The (510) surface plane of Ti3Al7 (space group #12) was studied in r²SCAN, where its adsorption energy of whole H2 in r2SCAN equals -0.56 eV.